First-principles data

compound; symmetry; system; method; remark; result; lab value
W2MoSi6; C222; +2.4% biaxial strain in the (100) plane; MACE-MPA-0 (machine-learned potential); -; lowest optical phonon at the zone centre (negative if imaginary) 108.8 cm⁻¹; -
VTa3C2; #156; -; PET-OMat-S (machine-learned potential); -; lowest optical phonon at the zone centre (negative if imaginary) 55.58 cm⁻¹; -
Ir3Ta; #221; lattice fixed to that of CrIr3; PBEsol; -; lowest optical phonon at the zone centre (negative if imaginary) 164.2 cm⁻¹; -
CSi3; R3m; -; PBEsol; -; lowest optical phonon at the zone centre (negative if imaginary) 132.4 cm⁻¹; -
hexagonal close-packed rhenium; -; -; PET-OMAD-S (machine-learned potential); -; lowest optical phonon at the zone centre (negative if imaginary) 113.8 cm⁻¹; -
TiHfCN; P4/mmm; -; MACE-MPA-0 (machine-learned potential); -; lowest optical phonon at the zone centre (negative if imaginary) 184.1 cm⁻¹; -
VZrGe2; #123; -; r2SCAN; doubtful; lowest optical phonon at the zone centre (negative if imaginary) 102.7 cm⁻¹; -
BeZnS2; P-4m2; -; PET-OMAD-S (machine-learned potential); -; "lowest optical phonon at the zone centre (negative if imaginary) 145.6 cm⁻¹; mean lattice thermal conductivity at 300 K 30.36 W/(m K); lattice thermal conductivity across the c axis at 300 K 34.54 W/(m K); lattice thermal conductivity along the c axis at 300 K 22.01 W/(m K); mean lattice thermal conductivity at 300 K with a single isotope of each element 33.92 W/(m K)"; -
Co6MoTi; #187; -; PBEsol; -; "lowest optical phonon at the zone centre (negative if imaginary) 149.2 cm⁻¹; resistivity from phonons at 300 K (in the basal plane) 14.73 μΩ cm; resistivity from phonons at 300 K (along c) 11.40 μΩ cm; electron-phonon coupling constant λ 0.217; electrons' mean free path at 300 K 7.845 nm"; -
InYLiP2; #47; -; PBEsol; -; lowest optical phonon at the zone centre (negative if imaginary) 48.92 cm⁻¹; -
ordered In0.6Ga0.2Al0.2As; #160; -; PBEsol; -; lowest optical phonon at the zone centre (negative if imaginary) 33.27 cm⁻¹; -
Ti2MoHfN4; #119; -; PBEsol; -; lowest optical phonon at the zone centre (negative if imaginary) -90.57 cm⁻¹; -
Al2CuCo; #225; -; EAM (force field); -; lowest optical phonon at the zone centre (negative if imaginary) 161.2 cm⁻¹; -
cubic Laves phase Pd2Sr; -; -; RPBE; -; lowest optical phonon at the zone centre (negative if imaginary) 76.72 cm⁻¹; -
hexagonal nickel monoantimonide; -; pressurized to 5 GPa; PBEsol; -; "lowest optical phonon at the zone centre (negative if imaginary) 146.5 cm⁻¹; resistivity from phonons at 300 K (in the basal plane) 7.066 μΩ cm; resistivity from phonons at 300 K (along c) 9.215 μΩ cm; electron-phonon coupling constant λ 0.263; electrons' mean free path at 300 K 13.64 nm"; -
NaPCO; #160; -; SevenNet-l3i5 (machine-learned potential); -; lowest optical phonon at the zone centre (negative if imaginary) -78.27 cm⁻¹; -
alpha-Zr; P63/mmc; -; PET-OMAD-S (machine-learned potential); -; lowest optical phonon at the zone centre (negative if imaginary) 66.16 cm⁻¹; -
AgMo; #51; -; MACE-MPA-0 (machine-learned potential); -; lowest optical phonon at the zone centre (negative if imaginary) -51.31 cm⁻¹; -
α-calcium difluoride; -; -; PBEsol; -; "lowest optical phonon at the zone centre (negative if imaginary) 252.9 cm⁻¹; mean lattice thermal conductivity at 300 K 9.392 W/(m K); mean lattice thermal conductivity at 300 K with a single isotope of each element 9.438 W/(m K)"; thermal conductivity 9.71 W/(m K) (298 K)
La3V3Tl2C2; P-4m2; -; PET-OMat-S (machine-learned potential); -; lowest optical phonon at the zone centre (negative if imaginary) -63.20 cm⁻¹; -
SnPdAuIn; #156; -; PET-MAD-S 1.6 (machine-learned potential); -; lowest optical phonon at the zone centre (negative if imaginary) 79.48 cm⁻¹; -
B2NP; P-4m2; -; MACE-MPA-0 (machine-learned potential); doubtful: it relaxed to a cell whose proportions differ from the given one's by over 8%; lowest optical phonon at the zone centre (negative if imaginary) 313.2 cm⁻¹; -
GeSSe; #156; -; PBE+D3(BJ); -; lowest optical phonon at the zone centre (negative if imaginary) 139.6 cm⁻¹; -
cubic perovskite potassium vanadium trifluoride; -; -; MACE-MPA-0+D3(BJ) (machine-learned potential); not the ground state; lowest optical phonon at the zone centre (negative if imaginary) 95.12 cm⁻¹; -